First-principles data

Calculations on conduction-band electrons in LiGa(NH2)4 (space group P2_1) with HSE06 + spin-orbit coupling yield an absolute Seebeck coefficient S(T = 900 K) at doping level N = 1e+18 cm⁻³ of -541 uV/K, an absolute Seebeck coefficient S(T = 900 K) at doping level N = 1e+19 cm⁻³ of -344 uV/K and an absolute Seebeck coefficient S(T = 900 K) at doping level N = 1e+20 cm⁻³ of -161 uV/K.